Calculated properties

LAK predicts that GaNb4S8 (space group F-43m) has a magnetic moment of 0.08 μ_B/atom.
optB88-vdW predicts that tetragonal Ru$_{5}$CoNi$_{2}$ (space group I4/mmm, tetragonal) (pressurized to 8 GPa) has a magnetic moment of 0.20 μ_B/atom.